| compound | theory | volumetric change from elements to compound [%] | enthalpy of formation from the elements [eV/atom] | energy above the convex hull of competing phases [eV/atom] |
|---|---|---|---|---|
| Au5Zn8 with 4/10 substitution of Au atoms by Cu | r2SCAN | -2.44 | -0.184 | -0.013 |
| CuGa2 with 1/7 substitution of Cu atoms by Ag | r2SCAN | -7.62 | -0.0518 | 0.0161 |